Calculated properties

Within r2SCAN meta-GGA, Ag2InBSe4 (space group I-4) is found to have a me* of 0.13 m₀.